DFT results

tetragonal ScTaGe (P4/nmm) was studied in PBEsol, where its cell volume V (Z = 2) equals 110.9 Å³ and its volume per atom equals 18.49 Å³.
Within r2SCAN, VCr3Ni12 (P4/mmm) is found to have a cell volume V (Z = 1) of 175.7 Å³ and a volume per atom of 10.98 Å³.
trigonal LaMgAg2In2 (P-3m1) was studied in HISS, where its cell volume V equals 144.6 Å³ and its number of formula units Z equals 1.
Mg4GaSn5 (P4/mmm) was studied in PBEsol, where its cell volume V equals 231.1 Å³ and its number of atoms in the cell equals 10.
zinc-blende AlN was studied in LDA, where its cell volume V equals 81.37 Å³, its number of formula units Z equals 4 and its volume per atom equals 10.17 Å³.
monoclinic LiAgAl2Te2Se2 (C2) was studied in PBEsol, where its cell volume V equals 417.4 Å³ and its number of formula units Z equals 2.
Within r²SCAN+rVV10, tetragonal Rb2OsBr5Cl (I4mm) is found to have a cell volume V (18 atoms) of 546.1 Å³.
Pt8Sn (I4/mmm) was studied in optPBE-vdW, where its cell volume V (18 atoms) equals 293.9 Å³.
hexagonal TcP (P-6m2) was studied in PBEsol, where its cell volume V (2 atoms) equals 27.50 Å³ and its volume per atom equals 13.75 Å³.
Within PBEsol, tetragonal LaIr2Zn2 (I4/mmm) is found to have a cell volume V of 180.7 Å³ and a number of formula units Z of 2.
orthorhombic ZnAlPSe (Pmn21) was studied in r2SCAN, where its cell volume V (8 atoms) equals 180.2 Å³.
tetragonal Sr2PdAu3As4 (P-4m2) was studied in r2SCAN, where its cell volume V equals 216.5 Å³ and its number of formula units Z equals 1.
Within MACE-MPA-0 (machine-learned potential), IrPtCo6Si4 (Pm) is found to have a cell volume V (Z = 1) of 140.1 Å³.
trigonal Sc2GaN3 (P-3m1) was studied in LDA, where its cell volume V equals 62.00 Å³, its number of atoms in the cell equals 6 and its volume per atom equals 10.33 Å³.
chalcopyrite CuGaS2 (I-42d) was studied in LDA, where its cell volume V (Z = 4) equals 287.6 Å³.
trigonal TiV2Cl6 (P-31c) was studied in r²SCAN+U+rVV10, where its cell volume V (Z = 2) equals 397.1 Å³ and its volume per atom equals 22.06 Å³.